Simulation summary

formula & space group & case & method & remark & result \\
\hline
cubic lithium hydride & Fm$\bar{3}$m & (100) slab & r²SCAN & - & surface ionization energy 4.33 eV \\
rhombohedral InBP$_{2}$ & R3m & (11$\bar{2}$0) slab, d$_{slab}$ = 9.1 Å & HISS & doubtful: this k-mesh is coarse for a metal & surface ionization energy 5.46 eV \\
Fr$_{2}$SnI$_{4}$ & - & film with its surfaces parallel to the (100) planes, ~9 Å thick, indexed on the ordered crystal's axes & GGA-PBEsol & - & ionization potential 4.63 eV \\
tetragonal Cs$_{2}$TeCl$_{4}$I$_{2}$ & I4/mmm & (101) slab, d$_{slab}$ = 18.8 Å & GGA-PBEsol & - & surface ionization energy 5.73 eV \\
tetragonal silver tantalate & - & (100) slab, d$_{slab}$ = 8.3 Å & DFT-LDA & - & surface ionization energy 6.48 eV \\
orthorhombic TiGeO$_{4}$ & Cmmm & (110) slab, O termination above Ge, from the bulk band edges & HSE & - & surface ionization energy 9.42 eV \\
triclinic Ge$_{7}$Si$_{9}$ & P1 & (1$\bar{2}$0) slab, Ge$_{3}$Si$_{5}$ termination above Ge$_{4}$Si$_{4}$, from the bulk band edges & r²SCAN & - & surface ionization energy 5.00 eV \\
AlF3 & Pm-3m & (100) surface, ending in half a plane of F over AlF2, from the bulk band edges & HSE & - & surface ionization energy 13.27 eV \\
monoclinic Ag$_{3}$MgF$_{6}$ & P2$_{1}$/c & (001) slab, F termination above Ag, from the bulk band edges & r²SCAN & - & surface ionization energy 7.22 eV \\
cubic LiCaCoH$_{6}$ & F$\bar{4}$3m & (110) slab, d$_{slab}$ = 9.4 Å & LAK & - & surface ionization energy 5.25 eV \\
Mg3MoN4 & C2 & (100) surface & r²SCAN & - & surface ionization energy 4.80 eV \\
Sr2Bi2O5 & P21/m & (101) surface, ending in Bi over O (out of SrO), 2 O, Bi, Sr (out of SrO), Sr and 2 O, from the bulk band edges & HSE & - & surface ionization energy 6.09 eV \\